First-principles data

Formula; Symmetry; Theory; Result
Cd2STe; P3m1; PBEsol; "unit cell volume 351.4 Å³; number of formula units Z 3; volume per atom 29.29 Å³"
Cd2SSe; P3m1; PBE; "unit cell volume 110.9 Å³; number of formula units Z 1; volume per atom 27.73 Å³"
HfZr2Pt2Se10; C2/m; rev-vdW-DF2; unit cell volume (30 atoms) 720.4 Å³
BeGaAlTe4; I-4; HISS+SOC; "unit cell volume 399.8 Å³; number of formula units Z 2"